Computed values

| Crystal | Space group | Case | Functional | Remark | Result |
|---|---|---|---|---|---|
| GaN | - | chromium interstitial defect | r2SCAN with HSE06 band edges | further charges may be stable | 0–0 transition energy for hole capture starting from charge state +2 1.62 eV; relaxation energy for hole capture in charge state +2 0.69 eV; average phonon energy for hole capture in charge state +2 67 meV; classical activation barrier to radiationless hole capture at a centre of charge +2 0.32 eV; peak photon energy emitted if hole capture by the +2 charge state is radiative 0.93 eV |
| orthorhombic perovskite GaLaO3 | - | oxygen-site nitrogen, site 8d at 0.23 0.54 0.73 | r2SCAN with HSE06 band edges | - | zero-phonon energy for electron capture at a centre of charge 0 3.35 eV; relaxation energy E_rel (electron capture, initial charge 0) 0.93 eV; average phonon energy for electron capture in charge state 0 53 meV; Huang–Rhys factor (lower bound) for electron capture in the 0 charge state 17.4; classical barrier for electron capture by multiphonon emission at a center of charge 0 1.58 eV; emission maximum assuming radiative electron capture by a center of charge 0 2.42 eV |
| K2O9Si3Zr | P6_3/m | silicon-site aluminum | r2SCAN with HSE06 band edges | further charges may be stable | zero-phonon energy for electron capture at a centre of charge 0 4.79 eV; relaxation energy E_rel (electron capture, initial charge 0) 1.73 eV; average phonon energy for electron capture in charge state 0 61 meV; Huang–Rhys factor (lower bound) for electron capture in the 0 charge state 28.2; classical barrier for electron capture by multiphonon emission at a center of charge 0 1.35 eV; emission maximum assuming radiative electron capture by a center of charge 0 3.05 eV |
| Mg6SeS5 | C2/m | N on Se's site | r2SCAN with HSE06 band edges | further charges may be stable | zero-phonon energy for electron capture at a centre of charge 0 2.94 eV; relaxation energy E_rel (electron capture, initial charge 0) 1.13 eV; average phonon energy for electron capture in charge state 0 33 meV; Huang–Rhys factor (lower bound) for electron capture in the 0 charge state 34.2; classical barrier for electron capture by multiphonon emission at a center of charge 0 0.73 eV; emission maximum assuming radiative electron capture by a center of charge 0 1.81 eV |
| Ba2GaNbO6 | Fm-3m | oxygen-site fluorine | r2SCAN with HSE06 band edges | further charges may be stable | 0–0 transition energy for hole capture starting from charge state 0 3.90 eV; relaxation energy for hole capture in charge state 0 0.93 eV; average phonon energy for hole capture in charge state 0 78 meV; lower bound on the Huang–Rhys factor S for hole capture in charge state 0 12.0; classical activation barrier to radiationless hole capture at a centre of charge 0 2.35 eV; peak photon energy emitted if hole capture by the 0 charge state is radiative 2.96 eV |
| Ca2Mg(PO4)2·2H2O | P-1 | Li on Ca's site | r2SCAN with HSE06 band edges | further charges may be stable | zero-phonon energy for electron capture at a centre of charge 0 5.65 eV; relaxation energy E_rel (electron capture, initial charge 0) 1.52 eV; average phonon energy for electron capture in charge state 0 107 meV; Huang–Rhys factor (lower bound) for electron capture in the 0 charge state 14.2; classical barrier for electron capture by multiphonon emission at a center of charge 0 2.80 eV; emission maximum assuming radiative electron capture by a center of charge 0 4.13 eV |
| Ge4Se9 | Pca2_1 | selenium-site fluorine, site 4a at 0.15 0.34 0.48 | DD-RSH-CAM | - | zero-phonon energy for electron capture at a centre of charge +1 1.57 eV; relaxation energy E_rel (electron capture, initial charge +1) 1.22 eV; average phonon energy for electron capture in charge state +1 14 meV; Huang–Rhys factor (lower bound) for electron capture in the +1 charge state 90.1; classical barrier for electron capture by multiphonon emission at a center of charge +1 0.03 eV |
| GaO5SrTa | C2/c | gallium-on-tantalum antisite | r2SCAN with HSE06 band edges | - | zero-phonon energy for electron capture at a centre of charge -1 3.41 eV; relaxation energy E_rel (electron capture, initial charge -1) 1.30 eV; average phonon energy for electron capture in charge state -1 53 meV; Huang–Rhys factor (lower bound) for electron capture in the -1 charge state 24.4; classical barrier for electron capture by multiphonon emission at a center of charge -1 0.85 eV; emission maximum assuming radiative electron capture by a center of charge -1 2.11 eV |
| HNSr | Pnma | missing hydrogen atom | r2SCAN with HSE06 band edges | - | zero-phonon energy for electron capture at a centre of charge 0 2.01 eV; relaxation energy E_rel (electron capture, initial charge 0) 0.76 eV; average phonon energy for electron capture in charge state 0 47 meV; Huang–Rhys factor (lower bound) for electron capture in the 0 charge state 16.1; classical barrier for electron capture by multiphonon emission at a center of charge 0 0.52 eV |
| Pt3Se8Ta2 | Pbam | selenium-site arsenic, site 4g at 0.03 0.84 0 | r2SCAN with HSE06 band edges | - | 0–0 transition energy for hole capture starting from charge state -1 0.58 eV; relaxation energy for hole capture in charge state -1 0.09 eV; peak photon energy emitted if hole capture by the -1 charge state is radiative 0.50 eV; emission FWHM at room temperature for hole capture in charge state -1 0.16 eV |
| Ca4O5Sr | C2/m | calcium-site manganese, site 4i at 0.4 0 0.6 | r2SCAN with HSE06 band edges | - | zero-phonon energy for electron capture at a centre of charge +1 2.83 eV |
| edgarbaileyite (Hg6O7Si2) | - | oxygen-site nitrogen, site 4i at 0.19 0 0.88 | r2SCAN with HSE06 band edges | - | zero-phonon energy for electron capture at a centre of charge 0 1.43 eV; average phonon energy for electron capture in charge state 0 48 meV; luminescence band width at room temperature for capture of an electron by the defect with charge 0 0.49 eV |
| Mg3Te4Zn | P-43m | tellurium-site nitrogen | r2SCAN+rVV10 with HSE06 band edges | further charges may be stable | zero-phonon energy for electron capture at a centre of charge 0 2.42 eV |
| CdTe2Zn | Cm | tellurium-on-zinc antisite, site 2a at 0.49 0 0.49 | r2SCAN+rVV10 with HSE06 band edges | - | 0–0 transition energy for hole capture starting from charge state -1 1.14 eV; relaxation energy for hole capture in charge state -1 0.63 eV; average phonon energy for hole capture in charge state -1 8 meV; lower bound on the Huang–Rhys factor S for hole capture in charge state -1 76.8; classical activation barrier to radiationless hole capture at a centre of charge -1 0.10 eV; peak photon energy emitted if hole capture by the -1 charge state is radiative 0.51 eV |
| F2NaO2V | P2_1 | hydrogen interstitial defect | r2SCAN with HSE06 band edges | further charges may be stable | 0–0 transition energy for hole capture starting from charge state 0 2.61 eV; relaxation energy for hole capture in charge state 0 1.07 eV; average phonon energy for hole capture in charge state 0 75 meV; lower bound on the Huang–Rhys factor S for hole capture in charge state 0 14.3; classical activation barrier to radiationless hole capture at a centre of charge 0 0.56 eV; peak photon energy emitted if hole capture by the 0 charge state is radiative 1.54 eV |
| alpha-Si3N4 | P31c | Sb on Si's site, site 6c at 0.08 0.51 0 | r2SCAN with HSE06 band edges | - | zero-phonon energy for electron capture at a centre of charge 0 3.39 eV; relaxation energy E_rel (electron capture, initial charge 0) 1.96 eV; average phonon energy for electron capture in charge state 0 59 meV; classical barrier for electron capture by multiphonon emission at a center of charge 0 0.26 eV; emission maximum assuming radiative electron capture by a center of charge 0 1.43 eV; luminescence band width at room temperature for capture of an electron by the defect with charge 0 0.89 eV |
| orthorhombic HfO3Sr | Pnma | oxygen-site nitrogen, site 8d at 0.22 0.54 0.72 | r2SCAN with HSE06 band edges | further charges may be stable | zero-phonon energy for electron capture at a centre of charge 0 3.63 eV; relaxation energy E_rel (electron capture, initial charge 0) 1.25 eV; average phonon energy for electron capture in charge state 0 51 meV; Huang–Rhys factor (lower bound) for electron capture in the 0 charge state 24.6; emission maximum assuming radiative electron capture by a center of charge 0 2.38 eV |
| Cd3Mg2S4Te | I-4m2 | sulfur-site fluorine, site 4f at 0 0.5 0.64 | r2SCAN+rVV10 with HSE06 band edges | - | zero-phonon energy for electron capture at a centre of charge 0 0.95 eV; relaxation energy E_rel (electron capture, initial charge 0) 0.98 eV; average phonon energy for electron capture in charge state 0 10 meV; Huang–Rhys factor (lower bound) for electron capture in the 0 charge state 100.1; classical barrier for electron capture by multiphonon emission at a center of charge 0 0.00 eV |
| H6HfK2 | P-62m | hydrogen self-interstitial | r2SCAN with HSE06 band edges | - | zero-phonon energy for electron capture at a centre of charge 0 2.47 eV; relaxation energy E_rel (electron capture, initial charge 0) 0.68 eV; average phonon energy for electron capture in charge state 0 126 meV; classical barrier for electron capture by multiphonon emission at a center of charge 0 1.17 eV; emission maximum assuming radiative electron capture by a center of charge 0 1.79 eV; luminescence band width at room temperature for capture of an electron by the defect with charge 0 0.70 eV |
| Rh2O3(II)-type Ga2O3 | - | oxygen self-interstitial | r2SCAN with HSE06 band edges | - | zero-phonon energy for electron capture at a centre of charge +1 3.05 eV; relaxation energy E_rel (electron capture, initial charge +1) 1.06 eV; average phonon energy for electron capture in charge state +1 74 meV; Huang–Rhys factor (lower bound) for electron capture in the +1 charge state 14.4; classical barrier for electron capture by multiphonon emission at a center of charge +1 0.94 eV; emission maximum assuming radiative electron capture by a center of charge +1 1.99 eV |
| SnB2O3F2 | P31m | In on Sn's site | r2SCAN+rVV10 with HSE06 band edges | - | zero-phonon energy for electron capture at a centre of charge 0 3.21 eV; relaxation energy E_rel (electron capture, initial charge 0) 1.26 eV; average phonon energy for electron capture in charge state 0 71 meV; Huang–Rhys factor (lower bound) for electron capture in the 0 charge state 17.7; classical barrier for electron capture by multiphonon emission at a center of charge 0 0.75 eV; emission maximum assuming radiative electron capture by a center of charge 0 1.95 eV |
| Al2BiSe4 | P4/nnc | selenium-site fluorine | r2SCAN+rVV10 with HSE06 band edges | further charges may be stable | 0–0 transition energy for hole capture starting from charge state -1 1.92 eV; relaxation energy for hole capture in charge state -1 1.09 eV; average phonon energy for hole capture in charge state -1 16 meV; lower bound on the Huang–Rhys factor S for hole capture in charge state -1 67.5; classical activation barrier to radiationless hole capture at a centre of charge -1 0.16 eV; peak photon energy emitted if hole capture by the -1 charge state is radiative 0.83 eV |
| Al4B6O15 | R3 | missing oxygen atom, site 9b at 0.07 0.68 0.26 | r2SCAN with HSE06 band edges | further charges may be stable | zero-phonon energy for electron capture at a centre of charge +1 4.35 eV; relaxation energy E_rel (electron capture, initial charge +1) 2.09 eV; average phonon energy for electron capture in charge state +1 91 meV; Huang–Rhys factor (lower bound) for electron capture in the +1 charge state 22.9; classical barrier for electron capture by multiphonon emission at a center of charge +1 0.61 eV; emission maximum assuming radiative electron capture by a center of charge +1 2.26 eV |
| NOSe2Tb3 | C2/m | terbium-site magnesium, site 4i at 0.19 0 0.68 | r2SCAN with HSE06 band edges | further charges may be stable | zero-phonon energy for electron capture at a centre of charge 0 2.36 eV; relaxation energy E_rel (electron capture, initial charge 0) 0.53 eV; average phonon energy for electron capture in charge state 0 36 meV; Huang–Rhys factor (lower bound) for electron capture in the 0 charge state 14.5; classical barrier for electron capture by multiphonon emission at a center of charge 0 1.59 eV; emission maximum assuming radiative electron capture by a center of charge 0 1.83 eV |